* Pd2Mg3Ba (Cmcm): r²SCAN reflectivity (450 nm) 52 %, reflectivity (550 nm) 60 %, reflectivity (633 nm) 69 %, reflectivity (650 nm) 70 %
* RuNiCr2 (I4/mmm): r²SCAN reflectivity (450 nm) 59 %, reflectivity (550 nm) 63 %, reflectivity (633 nm) 60 %, reflectivity (650 nm) 59 %
* Rh9Sc2Y (R-3m): r²SCAN reflectivity (450 nm) 65 %, reflectivity (550 nm) 65 %, reflectivity (633 nm) 67 %, reflectivity (650 nm) 68 %
* Ga4ZnAu3Ca2 (P-4m2): r²SCAN reflectivity (450 nm) 59 %, reflectivity (550 nm) 67 %, reflectivity (633 nm) 62 %, reflectivity (650 nm) 60 %